We ran PBEsol on tantalum vanadium carbide (Ta<sub>2</sub>VC) (P6<sub>3</sub>/mmc) and found that its crystallographic density D<sub>x</sub> is 12.71 g/cm^3, its average nearest-neighbour interatomic distance is 2.334 Å, its lattice constant a is 3.020 Å, its unit cell dimension c is 14.05 Å and its average distance from the V site to its 12 nearest neighbors is 2.920 Å.

When Y2Pt5Ga (I4mm) is calculated with r2SCAN, the ω<sub>p</sub> is 3.37 eV, the root-mean-square Fermi velocity is 5.27 ×10⁵ m/s, the ρ<sub>0</sub> × λ is 24.2 ×10⁻¹⁶ Ω m², the smallest intraband plasma frequency is 3.31 eV, the largest principal plasma frequency is 3.48 eV and the resistivity scaling figure of merit ρλ for the best axis is 22.0 ×10⁻¹⁶ Ω m².

We ran PBEsol on Ni2Sn3 (P-3m1) and found that its computed band-gap energy is 0.00 eV.

We ran r2SCANh, of the electrons alone, at long wavelengths on barium zirconium oxide (BaZr<sub>6</sub>O<sub>13</sub>) (P-1) and found that its refractive index anisotropy (Δn) is 0.068 and its refractive index is 2.018.

We ran r2SCAN with spin–orbit coupling on Co2NiAl3 (P4/mmm) and found that its μ<sub>orb</sub> of Ni (spins ∥ a) is 0.007 μ_B and its orbital magnetic moment of nickel with spins along c is 0.001 μ_B.

When CoSiB<sub>2</sub>O<sub>6</sub> (R-3) is calculated with r2SCAN+U, the c<sub>V</sub>(298 K) is 0.686 J/(g K).

When TiCuZn<sub>2</sub> intermetallic (P4/mmm) is calculated with r2SCAN, the stiffness coefficient c<sub>11</sub> is 182 GPa, the stiffness coefficient c<sub>12</sub> is 79.4 GPa, the stiffness coefficient c<sub>13</sub> is 107 GPa, the stiffness coefficient c<sub>33</sub> is 161 GPa, the stiffness coefficient c<sub>44</sub> is 106 GPa and the stiffness coefficient c<sub>66</sub> is 64.5 GPa.

When Fe<sub>4</sub>P<sub>3</sub>O<sub>12</sub> (C2/c) is calculated with HSE06, the computed min. direct gap is 0.94 eV.

We ran r2SCAN on Fe<sub>4</sub>Al<sub>11</sub> intermetallic (P-1) and found that its stiffness coefficient c<sub>44</sub> is 83.0 GPa, its stiffness coefficient c<sub>55</sub> is 70.9 GPa, its stiffness coefficient c<sub>66</sub> is 76.9 GPa, its stiffness coefficient c<sub>14</sub> is -2.3 GPa, its stiffness coefficient c<sub>15</sub> is 18.6 GPa and its stiffness coefficient c<sub>16</sub> is 6.7 GPa.

When GaZr2SbTe2 (P-4m2) is calculated with r2SCAN, the crystallographic density D<sub>x</sub> is 7.50 g/cm^3, the E<sub>hull</sub> (compound itself excluded from the hull) is -18 meV per atom, the cohesive energy per atom is 4.43 eV per atom and the density of states at the Fermi level is 0.13 per eV per atom.

We ran PBEsol on molybdenum aluminum silicide (MoAlSi) (P3<sub>2</sub>12) and found that its mean density of states in a window of roughly ±0.2 eV centred on E<sub>F</sub> is 0.534 states/eV per atom.

When calcium titanium oxide (Ca<sub>3</sub>TiO<sub>5</sub>) (P-1) is calculated with r2SCAN, the crystallographic density D<sub>x</sub> is 3.52 g/cm^3, the E<sub>hull</sub> (compound itself excluded from the hull) is 86 meV per atom and the cohesive energy per atom is 6.06 eV per atom.

When hexagonal Ta<sub>4</sub>AlC<sub>3</sub> (0001)/tetragonal HgCdTe<sub>2</sub> (001) [zincblende (100)] is calculated with r2SCAN+rVV10, the smallest cross-interface atomic separation is 2.71 Å and the interface dipole Δ is 0.66 eV.

We ran r2SCAN+U on AmFeCaNaO<sub>6</sub> (F-43m) and found that its d<sub>NN</sub>(Fe–O) is 1.95 Å, its d<sub>NN</sub>(Am–O) is 2.05 Å, its d<sub>NN</sub>(Ca–O) is 2.83 Å and its d<sub>NN</sub>(Na–O) is 2.83 Å.

When CaCu<sub>12</sub> intermetallic (I4/mmm) is calculated with r2SCAN, the bandwidth of hyperbolic dispersion is 0.00 eV and the average imaginary part of the interband relative permittivity (800–2500 nm) is 42.

We ran r2SCAN on SrCaSiO4 (Cmcm) and found that its crystallographic density D<sub>x</sub> is 4.585 g/cm^3, its average nearest-neighbour interatomic distance is 1.993 Å, its lattice constant a is 5.149 Å, its b is 12.01 Å, its unit cell dimension c is 5.150 Å and its average distance from the Si site to its 6 nearest neighbors is 1.815 Å. When SrCaSiO4 (α'L, Pna21) is measured, the density is 3.946 g/cm³ (X-ray density).

When electrons in the conduction band of bismuth scandium oxide (BiScO<sub>4</sub>) (Cmmm) is calculated with HSE06 with spin–orbit coupling, the Seebeck coefficient at 900 K and a carrier concentration of 1e+18 cm⁻³ is -483 μV K⁻¹, the Seebeck coefficient at 900 K and a carrier concentration of 1e+19 cm⁻³ is -288 μV K⁻¹ and the Seebeck coefficient at 900 K and a carrier concentration of 1e+20 cm⁻³ is -123 μV K⁻¹.

We ran r2SCAN on magnesium bismuth nitride (Mg<sub>3</sub>BiN) (P6<sub>3</sub>/mmc) and found that its lowest antisite pair formation energy is 4.61 eV.

We ran r2SCAN on Al<sub>2</sub>In<sub>2</sub>Zn<sub>3</sub>CdAs<sub>4</sub>S<sub>4</sub> (P1) and found that its V/N is 23.2 Å³/atom.

When I4/mmm Bi2O2Se(101) on Pna21 ZnCl2(010) is calculated with r2SCAN+rVV10, the interface separation energy is 0.59 J/m², the smallest cross-interface atomic separation is 1.92 Å and the interface dipole Δ is -2.48 eV.

We ran r2SCAN+U on sodium copper titanium oxide (Na<sub>2</sub>CuTiO<sub>4</sub>) (C2/m) and found that its bulk modulus B<sub>0</sub> is 113 GPa.

When rubidium sodium silicide (Rb<sub>3</sub>NaSi<sub>4</sub>) (P2<sub>1</sub>/c) is calculated with r2SCAN, the average Bader volume per Rb atom is 31.5 Å3, the average Bader volume per Na atom is 12.0 Å3 and the average Bader volume per Si atom is 38.5 Å3.

When CaMgAuGa (C2/m) is calculated with r2SCAN, the unscreened Drude plasma frequency ħω_p is 4.10 eV, the lowest unscreened intraband plasma energy over electric-field directions is 3.83 eV, the lowest volume plasmon energy E<sub>p</sub> is 11.69 eV, the negative of the ratio of the real to the imaginary part of the permittivity at 633 nm is 0.49, the α<sub>s</sub> (opaque sample) is 35 % and the light transmittance τ<sub>v</sub> of a 10 nm layer is 29 %.

When Ba2Sr(AsO4)2 (R-3m) is calculated with r2SCAN, the hole eff. mass (ab plane) is 5.9 mₑ and the c-axis hole effective mass is 2.1 mₑ.